## Am1 Ce1 O6 Ra2 in Fm3̄m, #225
r2SCAN meta-GGA results
energy separation to the next valence band of the same spin: 0.04 eV

## PbPdF5 in C2/c
r2SCAN meta-GGA results
energy separation to the next valence band of the same spin: 0.45 eV

## In1 La1 Mn1 S3 in P2₁/m, #11
r²SCAN+rVV10 results
energy separation to the next valence band of the same spin: 0.29 eV

## K3Fe2Se4 in Pnma
r²SCAN+rVV10 results
energy separation to the next valence band of the same spin: 0.00 eV

## Ba4 Fe1 O8 Ru1 in Cmmm, #65
r²SCAN+U results
energy separation to the next valence band of the same spin: 0.00 eV

## Rb3Tl3PuBr8 in R-3m
r²SCAN+rVV10 results
energy separation to the next valence band of the same spin: 0.00 eV

## Br6 Li1 Ti1 Tl2 in C2/m, #12
r²SCAN+U+rVV10 results
energy separation to the next valence band of the same spin: 0.85 eV

## Li1 O8 Pu2 Tl1 in Cmmm, #65
r2SCAN meta-GGA results
energy separation to the next valence band of the same spin: 0.07 eV

## Co(VO)2(PO4)2·4H2O in P-1
r²SCAN+U results
energy separation to the next valence band of the same spin: 0.00 eV

## ZrFeRhAl in F-43m
r2SCAN meta-GGA results
energy separation to the next valence band of the same spin: 0.00 eV

## Br12 Cs4 Mn1 Sb2 in R3̄m, #166
r²SCAN+U+rVV10 results
energy separation to the next valence band of the same spin: 0.15 eV

## Ga1 In2 O6 V1 in R3, #146
r²SCAN+U results
energy separation to the next valence band of the same spin: 0.07 eV

## K3Tl2US6 in P-1
r²SCAN+rVV10 results
energy separation to the next valence band of the same spin: 0.05 eV

## Ag2 F8 Pt1 in C2/m, #12
r2SCAN meta-GGA results
energy separation to the next valence band of the same spin: 0.01 eV

## Mn1 Rb1 Sb1 Te3 in P2₁/m, #11
r²SCAN+rVV10 results
energy separation to the next valence band of the same spin: 0.00 eV

## KGdPo2 in R-3m
r²SCAN+rVV10 results
energy separation to the next valence band of the same spin: 0.01 eV

## Gd1 Hf2 La1 O7 in Imma, #74
r2SCAN meta-GGA results
energy separation to the next valence band of the same spin: 0.00 eV

## Li1 Np1 Se4 Tl2 in P2/m, #10
r²SCAN+rVV10 results
energy separation to the next valence band of the same spin: 0.00 eV

## C₁₀H₂₄Cl₃CuN in P1̄, #2
r²SCAN+rVV10 results
energy separation to the next valence band of the same spin: 0.14 eV
splitting between the highest spin-up and highest spin-down valence states: 0.55 eV

## Ac1 Al1 Ir1 O6 in P312, #149
r2SCAN meta-GGA results
energy separation to the next valence band of the same spin: 0.00 eV

## CuAl2O4 in I41/amd
r2SCAN meta-GGA results
energy separation to the next valence band of the same spin: 0.00 eV

## Gd2 O1 S2 in P2₁/c, #14
r2SCAN meta-GGA results
energy separation to the next valence band of the same spin: 0.00 eV

## C₁₆H₃₂CuN₁₄O₆ in P1̄, #2
r²SCAN+rVV10 results
energy separation to the next valence band of the same spin: 1.08 eV
splitting between the highest spin-up and highest spin-down valence states: 0.55 eV

## Ba1 F6 Ni1 Sr1 in P3̄1c, #163
r²SCAN+U results
energy separation to the next valence band of the same spin: 0.00 eV
splitting between the highest spin-up and highest spin-down valence states: 0.12 eV